Computed values

HSE06 run on cubic PtMn (Pm-3m) (remark: not the ground state) finished: magnetic moment = 2.45 μB per atom
r2SCAN+rVV10 run on monoclinic Zn3O2(CO3) (P21) finished: magnetic moment = 0.00 μB per atom
r²SCAN run on orthorhombic Ta2NbN5 (Cmcm) finished: magnetic moment = 0.00 μB per atom
r2SCAN+rVV10 run on triclinic Rb4GeWSe6 (P1) finished: V_zz(Ge) = 12.4 ×10²¹ V/m², Ge quadrupolar asymmetry parameter η_Q = 0.15, magnitude of the Ge quadrupole coupling constant = 58.6 MHz, max. NQR freq. (Ge) = 9.74 MHz, V_zz(W) = -25.8 ×10²¹ V/m², W quadrupolar asymmetry parameter η_Q = 0.24